With DFT (r2SCAN), we obtain for Zr2Pd2Bi (P4/mbm) a Fermi-level DOS projected onto Zr 4d orbitals (per eV per Zr atom) of 0.76, a Fermi-level DOS projected onto Pd 4d orbitals (per eV per Pd atom) of 0.099, a Fermi-level DOS projected onto Bi 6s orbitals (per eV per Bi atom) of 0.052 and a Fermi-level DOS projected onto Bi 6p orbitals (per eV per Bi atom) of 0.16.
With DFT (r2SCAN), we obtain for Sr2TaIr4Ge3 (P-4m2) a n(Ta 5d) per atom summed over filled states of 3.9, a barycentre of the filled part of the Ta 5d band referenced to the Fermi energy of -3.22 eV, a n(Ir 5d) per atom summed over filled states of 8.2, a barycentre of the filled part of the Ir 5d band referenced to the Fermi energy of -3.17 eV, a n(Ge 4s) per atom summed over filled states of 1.5 and a barycentre of the filled part of the Ge 4s band referenced to the Fermi energy of -9.57 eV.